ThTe2 (Fm-3m) / HSE / formation energy: -1.36 eV per atom
BaPbTi2O6 (Amm2) / r2SCAN+rVV10 / atomic volume: 12.7 Å3/atom
rock-salt BaSe, +1% (001) biaxial strain / GGA-PBEsol / bulk modulus: 37 GPa; vs measured: unstrained BaSe (rock-salt, Fm-3m): bulk modulus = 36 GPa
TiTaN2 (P-3m1) / GGA-PBEsol (remark: without LO-TO splitting) / highest Γ-point phonon frequency: 551 cm^-1
PbGeSi4C4Sn2 (Cm) / PET-OMAD-S (machine-learned potential) / formation energy: 0.41 eV per atom
Co2O(PO4) (I41/amd) / r2SCAN+U / highest magnetic moment on any atom: 2.59 μ_B / Js: 0.00 T / Fermi-level spin polarization magnitude: 0.0 % / magnetic energy difference ΔE = E_other − EFM (lowest-energy other order): -25 meV per magnetic atom
CaHPO4 (Cc) / r²SCAN / formation energy: -2.57 eV per atom; vs measured: CaHPO4 (P-1): formation enthalpy = -1814.4 kJ/mol, or -2.6864 eV/atom (single crystal, 298 K)
ThRuIn5 (P4/mmm) / GGA-PBE / formation energy: -0.25 eV per atom
MgGeAs2 (I-42d) / PET-OMAD-S+D3(BJ) (machine-learned potential) / atomic volume: 23.8 Å3/atom
K2CaZrO4 (C2/m) / r²SCAN / ε(0): 18.1
KLi2As (Pmmn) / HSE / calculated E_gap: 1.38 eV
rock-salt ZnO / WC / calculated direct band gap: 2.295 eV; vs measured: ZnO (P63mc): band gap = 3.2 eV (300 K)